## diamond cubic Si (Fd$\bar{3}$m, No. 227), substitutional C complexed with a N interstitial defect
HSE06 results
binding energy (C$_{\mathrm{Si}}$[0] + N$_{\mathrm{i}}$[+] → (C$_{\mathrm{Si}}$-N$_{\mathrm{i}}$)[+], energy cost of separating the pair): 0.77 eV
binding energy (C$_{\mathrm{Si}}$[0] + N$_{\mathrm{i}}$[0] → (C$_{\mathrm{Si}}$-N$_{\mathrm{i}}$)[0], energy cost of separating the pair): 0.83 eV
binding energy (C$_{\mathrm{Si}}$[0] + N$_{\mathrm{i}}$[-] → (C$_{\mathrm{Si}}$-N$_{\mathrm{i}}$)[-], energy cost of separating the pair): 0.72 eV

## Cs2MgI2Br2 (I4/mmm)
r2SCAN shifted to the HSE06 gap + spin-orbit coupling results
ordinary refractive index at 589 nm: 1.84
c-axis refractive index at 589 nm: 1.81

## Hg3USe2F6 (C2/m)
r2SCAN+rVV10 results
electron effective mass m$_{e}$* at 5° from a: 1.9 m_0
b-axis electron effective mass: 2.4 m_0
electron effective mass in a direction tilted 5 degrees from the perpendicular to the ab plane: 11 m_0

## cubic Dy$_{3}$InC (Pm$\bar{3}$m, No. 221), hole transport
r2SCAN + spin-orbit coupling results
remark: The undoped crystal's own electrons and holes change the coefficient by 10 μV/K or more up to 10²⁰ per cm³ at 300 K, up to 10²⁰ at 600 K and up to 10²¹ at 900 K, and the second set's often at heavier doping and lower temperature too. Those values, of which some even have their sign reversed, hang on the overlap, and on giving electrons and holes the same relaxation time. r2SCAN can close a real gap. In the DFT code and without spin-orbit coupling, HSE06 gives these bands no gap
thermopower at 900 K for a doping level of 1e+18 cm⁻³: -25 μV K⁻¹
thermopower at 900 K for a doping level of 1e+19 cm⁻³: -23 μV K⁻¹
thermopower at 900 K for a doping level of 1e+20 cm⁻³: -4 μV K⁻¹
thermopower at 900 K for a doping level of 1e+21 cm⁻³: 108 μV K⁻¹

## triclinic C$_{9}$H$_{10}$Br$_{3}$NO (P$\bar{1}$, No. 2)
r2SCAN+rVV10 results
E_above_hull: 275 meV/atom
cohesive energy: 4.46 eV atom⁻¹
ρ: 2.48 g/cm^3

## orthorhombic Ba$_{2}$TiAs$_{3}$ (Cmcm, No. 63)
HSE06 results
calculated E$_{g}$: 0.00 eV

## orthorhombic Rb$_{2}$Te$_{3}$ (Pnma, No. 62), self-trapped hole (STH)
r2SCAN+rVV10 results
remark: no self-trapped carrier was found
polaron binding energy: 0.00 eV

## rhombohedral ZnInAsTe (R3m, No. 160)
rev-vdW-DF2 results
heat of formation: -0.31 eV atom⁻¹